LuNiC2 [Amm2, orthorhombic] / PBEsol / volume of the unit cell 89.77 Å³ / number of atoms in the cell 8
TlLaAsCl [R3m] / PET-OMAD-S (machine-learned potential) / volume of the unit cell (hexagonal axes, 12 atoms) 372.1 Å³ / volume per atom 31.01 Å³
aragonite-type neodymium borate / r2SCAN+rVV10 / volume of the unit cell (20 atoms) 232.0 Å³
Na2AuPO4 [I-42m, tetragonal] / MACE-MPA-0 (machine-learned potential) / volume of the unit cell (Z = 2) 227.3 Å³
WRhP2 [P63/mmc] / r²SCAN / volume of the unit cell (Z = 2) 115.8 Å³
Zr5CuIn3 [P-62m, hexagonal] / r²SCAN / volume of the unit cell 386.5 Å³ / number of formula units Z 2 / volume per atom 21.47 Å³
C15 CaAl2 / LDA / volume of the unit cell 484.1 Å³ / number of formula units Z 8
NiAuIn2 [P-3m1, trigonal] / r²SCAN / volume of the unit cell (Z = 1) 78.67 Å³ / volume per atom 19.67 Å³
HfTiZr2O8 [P-1, triclinic] / r²SCAN / volume of the unit cell 145.5 Å³ / number of formula units Z 1
HfTa5N6 [P-6m2, hexagonal] / HSE06 / volume of the unit cell 127.7 Å³ / number of formula units Z 1
Ca2MnI6 [P-31m, trigonal] / LDA / volume of the unit cell 311.8 Å³ / number of atoms in the cell 9
Zr2CuB2 [Cmmm] / r²SCAN / volume of the unit cell (Z = 2) 132.0 Å³ / volume per atom 13.20 Å³